- IrPt$_{2}$ in I4/mmm: DFT (r2SCAN) conventional cell volume (Z = 2) 89.64 Å³
- Ag$_{2}$CdSiS$_{3}$Te in Pm: DFT (r2SCAN) unit cell volume 390.8 Å³, number of formula units Z 2
- La$_{2}$YTaO$_{7}$ in Cmcm: DFT-PBEsol volume of the conventional unit cell 619.5 Å³, number of formula units Z 4
- CdSnAs$_{2}$ in R-3m: DFT-PBEsol conventional cell volume (hexagonal axes) 266.4 Å³, number of atoms in the cell 12
- O in P4$_{2}$/mnm: PET-OMat-S+D3(BJ) (machine-learned potential) unit cell volume (4 atoms) 78.16 Å³
- NdP$_{3}$O$_{9}$ in C222$_{1}$: DFT (r2SCAN) unit cell volume 702.0 Å³, number of formula units Z 4, volume per atom 13.50 Å³
- orthorhombic Sr$_{2}$VO$_{4}$: r2SCAN+U unit cell volume 825.4 Å³, number of formula units Z 8
- KHCl$_{2}$ in I4/mcm: r2SCAN+rVV10 unit cell volume 360.3 Å³, number of formula units Z 4
- K2PdAs2 in Cmcm: PET-OMat-S (machine-learned potential) volume of the unit cell (20 atoms) 585.6 Å³
- IrPt4Cu9Ga2 in P4/mmm: r2SCAN+rVV10 cell volume V (16 atoms) 206.1 Å³
- Na$_{2}$Mn$_{3}$Cl$_{8}$ in R-3m: DFT-PBE unit cell volume (hexagonal axes, Z = 3) 963.3 Å³
- Mo$_{3}$Cu$_{2}$ in I4/mmm: DFT-PBEsol volume of the unit cell 139.0 Å³, number of formula units Z 2, volume per atom 13.90 Å³
- Cs$_{2}$ZnGe$_{3}$Se$_{8}$ in P2$_{1}$2$_{1}$2$_{1}$: r2SCAN0 unit-cell volume 1775 Å³, number of formula units Z 4
- GeFe$_{2}$O$_{4}$ in Fd-3m: DFT (r2SCAN) conventional cell volume (Z = 8) 589.8 Å³
- V$_{7}$O$_{13}$ in P-1: DFT (r2SCAN) cell volume (Z = 2) 396.8 Å³
- cubic SrSnO3 in Pm-3m: DFT-PBEsol cell volume V 66.69 Å³, number of atoms in the cell 5
- LaPdInGa2 in I-4m2: r2SCAN+SOC cell volume V 210.2 Å³, number of atoms in the cell 10
- TaNbW2Se6S2 in Pm: r2SCAN+D3(BJ) conventional cell volume 248.4 Å³, number of atoms in the cell 12
- In2GaAlP4 in R3m: PET-OMAD-S+D3(BJ) (machine-learned potential) cell volume (hexagonal axes, 24 atoms) 532.1 Å³
- NOCl in Pnma: r2SCAN+D3(BJ) cell volume V 216.3 Å³, number of atoms in the cell 12
- Nb2SbS2 in P21/m: DFT (r2SCAN) unit cell volume 208.3 Å³, number of formula units Z 2, volume per atom 20.83 Å³
- GaAlPSb in Pm: DFT-PBEsol unit-cell volume 194.2 Å³, number of formula units Z 2, volume per atom 24.28 Å³
- GeBr2 in P-3m1: r2SCAN+rVV10 conventional cell volume 87.15 Å³, number of formula units Z 1
- Hf$_{2}$TiCN$_{2}$ in P3m1: DFT (r2SCAN) cell volume V 67.43 Å³, number of formula units Z 1, volume per atom 11.24 Å³
- HfNbMo$_{2}$ in Fm-3m: SevenNet-0 (machine-learned potential) unit cell volume (16 atoms) 284.0 Å³
- TiPt$_{2}$Se$_{5}$Te in Cm: r2SCAN+rVV10 cell volume 423.2 Å³, number of formula units Z 2
- FePd$_{4}$Pt$_{4}$ in C2/m: DFT (r2SCAN) conventional cell volume 267.2 Å³, number of atoms in the cell 18
- BaMgPd$_{2}$Ag$_{2}$ in P-3m1: hybrid DFT (HSE06) conventional cell volume 139.7 Å³, number of atoms in the cell 6
- Ba5SrO2(CO4)2 in P1: DFT (r2SCAN) unit cell volume (18 atoms) 274.5 Å³
- PtNiSi in F-43m: DFT-PBE volume of the unit cell (12 atoms) 171.2 Å³
- Co2ZrSi6 in P-3m1: DFT-PBE volume of the conventional unit cell (9 atoms) 132.5 Å³
- Mg$_{2}$HgIn$_{2}$Pb in Pm: DFT-PBEsol volume of the unit cell 288.1 Å³, number of formula units Z 2